When ZrSi₂O₆ (space group C2/c) is calculated with HSE06, the computed lowest direct bandgap is 6.01 eV, the mass density is 3.37 g/cm^3 and the energy relative to the most stable decomposition products is 70 meV/atom.
When AuAg₇Pd₄ (space group P1̄) is calculated with r2SCAN, the per-atom electron population of the occupied Pd(4d) states is 9.5, the centre of gravity of the occupied Pd 4d states with respect to the Fermi energy is -2.08 eV, the per-atom electron population of the occupied Ag(4d) states is 9.9, the centre of gravity of the occupied Ag 4d states with respect to the Fermi energy is -4.52 eV, the per-atom electron population of the occupied Au(5d) states is 9.8 and the centre of gravity of the occupied Au 5d states with respect to the Fermi energy is -4.33 eV.
When interstitial H in InAlTe3 (space group Cc) (in the growth that favours it most) is calculated with r2SCAN+rVV10 with HSE06 band edges, the defect formation energy with EF halfway between the VBM and CBM is 1.42 eV.
When the (10-10) surface of Tb3WO6(BO3) (space group P63) (ending in O over O and O, from the bulk band edges) is calculated with HSE06 (remark: 4f levels left out), the surface electron affinity χ is 3.31 eV.
When Sc2HfZn6 (space group P6/mmm) is calculated with r2SCAN, the hyperbolic spectral bandwidth Δ(ħω) is 0.00 eV and the mean imaginary dielectric constant ε₂ due to interband transitions at wavelengths of 800 to 2500 nm is 25.
When AlZn₂CuSe₄(110) surface (space group I4̄2m) (top layer CuAlSe₂, then Zn₂Se₂, from the bulk band edges) is calculated with HSE06, the surface electron affinity χ is 3.71 eV.
We ran r2SCAN on calcium neptunate (CaNpO₄) (space group C2/m) and found that its Np spin moment magnitude (with SOC) is 0.87 Bohr magnetons and its total spin magnetization with SOC is 0.93 μB per formula unit.
When a Zr₂Si contact on GaAs(001) is calculated with r2SCAN with HSE06 band edges (remark: this method failed its lab check), the Schottky barrier to the conduction band is 0.41 eV and the Schottky barrier to the valence band is 0.81 eV.
When SrAg2GeSe2S2 (space group C2) is calculated with r2SCAN, the mean onsite force constant of the silver atoms is 52 N/m, the mean onsite force constant of the strontium atoms is 40 N/m, the mean onsite force constant of the germanium atoms is 238 N/m, the mean onsite force constant of the selenium atoms is 114 N/m and the mean onsite force constant of the sulfur atoms is 113 N/m.
We ran r2SCANh on In₈GeSi₇O₂₈ (space group Cm) and found that its net magnetization is 0.00 μ_B/atom.
When Ga4Se3S5 (space group P1) (+2.4% biaxial strain in the (001) plane) is calculated with DD-RSH-CAM, the computed band-gap energy is 2.17 eV.
We ran r2SCAN + spin-orbit coupling on holes in BaSrZnAs2 (space group Cmc21) (remark: The undoped crystal's own electrons and holes change the coefficient by 10 μV/K or more up to 10¹⁸ per cm³ at 900 K, and the second set's often at heavier doping and lower temperature too. Those values hang on the gap, and on giving electrons and holes the same relaxation time. r2SCAN usually makes a gap too narrow. HSE06 gives these bands a gap of 1.08 eV) and found that its maximum S²σ/τ at room temperature is 5.1 ×10¹⁰ W/(m K² s), its maximum S²σ/τ at 600 K is 16 ×10¹⁰ W/(m K² s) and its maximum S²σ/τ at 900 K is 28 ×10¹⁰ W/(m K² s).